DFT results

At the r2SCAN+rVV10 level, substitutional Se on the Br site in As2 Br9 Rb3 (P-3m1, No. 164) shows a room-temperature width of the acceptor's emission band of 0.50 eV and a defect's Huang-Rhys factor of 46.3.